First-principles data

crystal	symmetry	method	result
Mg2InB2	P63/mmc, No. 194	r²SCAN	unit cell volume 144.5 Å³; number of atoms in the cell 10; volume per atom 14.45 Å³
Bi2O2Se	I4/mmm, No. 139	r²SCAN	volume of the unit cell 186.2 Å³; number of atoms in the cell 10
Ag2AsSe3	Imm2, No. 44	r2SCAN+rVV10	conventional cell volume (12 atoms) 302.0 Å³; volume per atom 25.17 Å³
Au4InSb3	Cmmm, No. 65	PBEsol	unit cell volume (16 atoms) 359.3 Å³